Computed values

formula & symmetry & method & result \\
\hline
CaLaAgSb2 & Cmc21 & r2SCAN meta-GGA & conventional cell volume (Z = 4) 615.6 Å³; volume per atom 30.78 Å³ \\
Na$_{2}$Pt & Fm-3m, No. 225 & r2SCAN meta-GGA & volume of the unit cell 302.9 Å³; number of atoms in the cell 12 \\
Al$_{2}$BaPt & R3m, No. 160 & DFT (PBEsol) & unit cell volume (hexagonal axes) 297.5 Å³; number of atoms in the cell 12; volume per atom 24.79 Å³ \\
AlO$_{6}$SbSn & P312, No. 149 & HSE06 hybrid DFT & unit-cell volume 93.96 Å³; number of atoms in the cell 9 \\
MoAs$_{2}$ (molybdenum diarsenide) & I4/mmm, No. 139 & vdW-DF-C09 & conventional cell volume (6 atoms) 97.64 Å³ \\
Ba$_{2}$IrNiO$_{6}$ & Fm-3m, No. 225 & MACE-MPA-0 (machine-learned potential) & conventional cell volume (Z = 4) 544.9 Å³; volume per atom 13.62 Å³ \\
ClO$_{6}$PtRb & P312, No. 149 & DFT (PBEsol) & volume of the unit cell 130.9 Å³; number of atoms in the cell 9 \\
Ti8CN & Fm-3m & vdW-DF-cx & cell volume (40 atoms) 579.4 Å³ \\
ZrTe2 & P63/mmc & PBE+D3(BJ) & unit cell volume (6 atoms) 176.9 Å³ \\
NiO$_{6}$Sr$_{2}$Te & I4/m, No. 87 & r2SCAN+U & cell volume 248.2 Å³; number of atoms in the cell 20 \\
Pt$_{5}$Yb & P6/mmm, No. 191 & DFT (PBEsol) & conventional cell volume (Z = 1) 105.4 Å³; volume per atom 17.57 Å³ \\
CrTa$_{2}$Ti & P4/mmm, No. 123 & HSE06 hybrid DFT & conventional cell volume 64.65 Å³; number of formula units Z 1 \\
Mo$_{4}$NbTaW$_{2}$ & P2/m, No. 10 & HSE06 hybrid DFT & unit cell volume 128.2 Å³; number of formula units Z 1; volume per atom 16.03 Å³ \\
Fr$_{3}$KPo$_{2}$ & P-4m2, No. 115 & r2SCAN+rVV10 & volume of the conventional unit cell (6 atoms) 364.7 Å³ \\
tetradymite-type Bi$_{2}$Se$_{2}$Te & - & DFT (PBE) & cell volume V (hexagonal axes) 508.0 Å³; number of atoms in the cell 15 \\
Ag$_{2}$S$_{2}$Sr & P-3m1, No. 164 & rSCAN & unit cell volume (Z = 1) 111.6 Å³ \\